formula & symmetry & system & method & remark & calculated bandgap [eV] & lab value \\
\hline
MgBr2 & Ibam & - & HSE06 & - & 5.35 & MgBr2 (P-3m1): band gap = 8.2 eV \\
cubic ZnS & - & - & GW (G0W0 from PBE) & - & 3.16 & band gap = 3.6 eV (sphalerite) \\
LaCaH5 & R3m & - & r2SCAN & - & 1.01 & - \\
AlBN2 & P-4m2 & +1.5% shear strain between [001] and [100] & GW (G0W0 from PBE) & - & 4.03 & - \\
Ge & - & at 4 GPa & SCAN & - & 0.47 & - \\
Ba3SnO6 & Cmmm & - & HSE06 & - & 3.76 & - \\
MoP4 & C2/c & - & r2SCAN & - & 0.00 & - \\
CdHf2 & I4/mmm & (001) surface plane, 13.7 Å film & r2SCAN+rVV10 & - & 0.00 & - \\
RbCaLuCN2F4 & Pnma & - & HSE06 & - & 5.61 & - \\
w-BN & P63mc & +1.5% shear strain between [1-100] and [0001] & GLLB-SC & - & 7.69 & unstrained BN (hexagonal, P63/mmc): band gap = 6.4 eV (approximate) \\
Pb2SrNa2Te4 & R-3m & - & DD-r2SCANH with spin-orbit coupling & - & 1.68 & - \\
PaLuO4 & P4/mmm & - & HSE06 & - & 3.95 & - \\
Pd5Th & Cmmm & - & r2SCAN & - & 0.00 & - \\
WB2O6 & C2 & - & r2SCAN & - & 2.91 & - \\
Ba3GeBr2 & Immm & - & r2SCAN+rVV10 & - & 0.00 & - \\
fluorite-type SrCl2 & Fm-3m & - & LAK & - & 5.88 & band gap = 7.5 eV \\
NaF & Cmmm & - & r2SCAN & - & 6.75 & NaF (NaCl structure, Fm-3m): band gap = 11.6 eV \\
Ba3Dy2O5Cl2 & I4/mmm & - & HSE06 & 4f levels left out & 5.02 & - \\
LiKTe & P4/nmm & - & LDA & - & 2.57 & - \\
CaN6 & Fddd & - & HSE06 & - & 4.80 & - \\
cubic TaKO3 & - & -4.5% uniaxial strain along [001], other dimensions held & r2SCAN & - & 2.60 & TaKO3 (Pm-3m): band gap = 3.6 eV (n-type) \\
rock-salt TaC & Fm-3m & at 8 GPa & PBEsol & - & 0.00 & - \\
Hf5Ca2O12 & P-1 & - & HSE06 & - & 6.01 & - \\
K2CaBeF6 & Fm-3m & - & r2SCAN & - & 8.21 & - \\